{"formula": "KAgHgBr6", "sg": "P1", "xc": "r2SCAN with spin–orbit coupling", "valence spin splitting [meV]": 28, "valence spin splitting coefficient α [eV Å]": 0.22, "conduction spin splitting [meV]": 11}
{"formula": "Mg2TiGeN4", "sg": "Pmn21", "xc": "r2SCAN with spin–orbit coupling", "valence spin splitting [meV]": 0.00, "conduction spin splitting [meV]": 0.00}
{"formula": "NaSrBeF5", "sg": "C2/c", "xc": "r2SCAN with spin–orbit coupling", "valence spin splitting [meV]": 0.00, "valence spin splitting coefficient α [eV Å]": 0.00, "conduction spin splitting [meV]": 0.00, "conduction spin splitting coefficient α [eV Å]": 0.00}
{"formula": "maricite-type AgMgVO4", "xc": "r2SCAN with spin–orbit coupling", "valence spin splitting [meV]": 0.00, "valence spin splitting coefficient α [eV Å]": 0.00, "conduction spin splitting [meV]": 0.00, "conduction spin splitting coefficient α [eV Å]": 0.00}